Computed values

Formula & Space group & System & Functional & Remark & Defect formation energy at mid-gap [eV] \\
\hline
monoclinic InAl₂P₃ & #9 & interstitial Al (Alᵢ), defect formation energy minimized over growth conditions & r2SCAN with HSE06 band edges & further charges may be stable & 3.45 \\